trigonal Ga₄NP₂As in P3m1 | PET-OMAD-S (machine-learned potential) | volume of the conventional unit cell: 147.3 Å³ | number of formula units Z: 1
orthorhombic SrMgS₂ in Pmmn | DFT (r2SCAN) | unit cell volume: 186.6 Å³ | number of atoms in the cell: 8
tetragonal CaLaIr₄Ga₄ in P4/mmm | DFT (r2SCAN) | unit cell volume: 185.0 Å³ | number of atoms in the cell: 10
tetragonal Pt₅InP in P4/mmm | DFT (PBE) | volume of the unit cell: 112.9 Å³ | number of atoms in the cell: 7
hexagonal TiAg in P6̄m2 | DFT (r2SCAN) | unit cell volume: 33.97 Å³ | number of atoms in the cell: 2 | volume per atom: 16.98 Å³
MgPt3O6 in Cmmm | PET-OMAD-S (machine-learned potential) | cell volume V (Z = 2): 222.1 Å³
monoclinic Hf₄Co₂Cd₂In₃ in P2/m | DFT (r2SCAN) | unit-cell volume: 216.8 Å³ | number of atoms in the cell: 11 | volume per atom: 19.71 Å³
Pd5Al in Pmmn | EAM (force field) | unit cell volume: 180.2 Å³ | number of formula units Z: 2 | volume per atom: 15.02 Å³
orthorhombic Pb₂Zn₂S₃Te in Amm2 | hybrid DFT (HSE06) | unit cell volume (16 atoms): 448.7 Å³
monoclinic SrCaSiO₄ in P2₁/c | DFT (r2SCAN) | unit cell volume (Z = 4): 372.1 Å³ | volume per atom: 13.29 Å³
tetragonal MnPd₅In₄ in P4/mmm | DFT (r2SCAN) | conventional cell volume: 169.5 Å³ | number of atoms in the cell: 10
Ag5Pd in R32 | SevenNet-l3i5 (machine-learned potential) | unit cell volume (hexagonal axes, Z = 3): 315.8 Å³
Ca4AuSb2 in I-42d | DFT (r2SCAN) | unit cell volume (28 atoms): 823.8 Å³
monoclinic AlGaTe₂ in Cm | HSE06+D3(BJ) | volume of the unit cell: 699.0 Å³ | number of formula units Z: 6 | volume per atom: 29.13 Å³
tetragonal MgBeGe₂As₄ in I4̄ | DFT (r2SCAN) | unit cell volume: 354.9 Å³ | number of formula units Z: 2
tetragonal Ti₄ON₄ in I4/m | DFT (r2SCAN) | unit cell volume: 180.7 Å³ | number of atoms in the cell: 18 | volume per atom: 10.04 Å³
Cs3Nb2BiO9 in P-3m1 | MACE-MPA-0 (machine-learned potential) | unit cell volume (Z = 1): 237.4 Å³
orthorhombic Cs₂Ni₃P₂I₂ in Fmm2 | DFT (PBEsol) | unit cell volume: 1024 Å³ | number of formula units Z: 4 | volume per atom: 28.44 Å³
EuSe2 in I4/mcm | BLYP | unit cell volume (Z = 4): 338.5 Å³ | volume per atom: 28.21 Å³
Hf2NbGe2 in P4/mbm | DFT (PBEsol) | volume of the conventional unit cell (Z = 2): 176.4 Å³
tetragonal BaSrAu₂S₂H₂ in P4mm | DFT (r2SCAN) | unit cell volume: 156.3 Å³ | number of formula units Z: 1
monoclinic Ge₁₃C₃ in Cm | DFT (PBEsol) | cell volume V (32 atoms): 586.8 Å³
InGaAl4N6 in Cm | DFT (PBEsol) | volume of the unit cell (24 atoms): 272.8 Å³ | volume per atom: 11.37 Å³
GeS in P21/m | vdW-DF3-opt2 | unit cell volume (Z = 2): 95.64 Å³ | volume per atom: 23.91 Å³